Simulation summary

Ni3Zr3Sb4 [No. 220] by r2SCAN+rVV10 → G 72 GPa, E 184 GPa
In4Al2N3Sb3 [P3m1] by LAK → density of states within about 0.4 eV of the Fermi energy 0.297 states/eV per atom